Crystal, Symmetry, Method, Volume of the unit cell [Å³], Number of formula units Z, Volume per atom [Å³]
Cu4In4Se5S3, #44, PET-MAD-S 1.6 (machine-learned potential), 743.9, 2, 23.25
Ti2CSb, #194, PET-MAD-S 1.6 (machine-learned potential), 119.5, 2, 14.94